Simulation summary

* La₃Mg₃Pt₂Cu in P6̄2m, hexagonal: PBEsol+SOC temperature coefficient of resistivity at 300 K 0.35 % per K, ρ(77 K) 12 μΩ cm, lowest 8 nm nanowire resistivity among the three axes at 300 K 44 μΩ cm, 300 K current-weighted mean free path of conduction electrons 3.6 nm, Drude momentum relaxation time at 300 K 8.8 fs, electronic thermal conductivity from the Wiedemann–Franz law at 300 K 12 W/m-K
* Zr₄CuP in P4/mcc, tetragonal: DFT (r2SCAN) temperature coefficient of resistivity at 300 K 0.36 % per K, ρ(77 K) 10 μΩ cm, lowest 8 nm nanowire resistivity among the three axes at 300 K 52 μΩ cm, 300 K current-weighted mean free path of conduction electrons 3.0 nm, Drude momentum relaxation time at 300 K 8.1 fs, electronic thermal conductivity from the Wiedemann–Franz law at 300 K 11 W/m-K
* Ti₅Si₃O in P6₃/mcm, hexagonal: DFT (r2SCAN) temperature coefficient of resistivity at 300 K 0.41 % per K, ρ(77 K) 4.3 μΩ cm, lowest 8 nm nanowire resistivity among the three axes at 300 K 35 μΩ cm, 300 K current-weighted mean free path of conduction electrons 4.9 nm, Drude momentum relaxation time at 300 K 14 fs, electronic thermal conductivity from the Wiedemann–Franz law at 300 K 15 W/m-K
* HfZnGaAl in Pmmm, orthorhombic: PBEsol+SOC temperature coefficient of resistivity at 300 K 0.37 % per K, ρ(77 K) 1.1 μΩ cm, lowest 8 nm nanowire resistivity among the three axes at 300 K 26 μΩ cm, 300 K current-weighted mean free path of conduction electrons 20 nm, Drude momentum relaxation time at 300 K 19 fs, electronic thermal conductivity from the Wiedemann–Franz law at 300 K 99 W/m-K
* SrNiSi₃ in I4mm, tetragonal: DFT (r2SCAN) temperature coefficient of resistivity at 300 K 0.39 % per K, ρ(77 K) 2.1 μΩ cm, lowest 8 nm nanowire resistivity among the three axes at 300 K 29 μΩ cm, 300 K current-weighted mean free path of conduction electrons 8.0 nm, Drude momentum relaxation time at 300 K 10 fs, electronic thermal conductivity from the Wiedemann–Franz law at 300 K 37 W/m-K
* TiNiIr in P63/mmc: PBEsol+SOC temperature coefficient of resistivity at 300 K 0.37 % per K, ρ(77 K) 3.4 μΩ cm, lowest 8 nm nanowire resistivity among the three axes at 300 K 32 μΩ cm, 300 K current-weighted mean free path of conduction electrons 5.3 nm, Drude momentum relaxation time at 300 K 13 fs, electronic thermal conductivity from the Wiedemann–Franz law at 300 K 29 W/m-K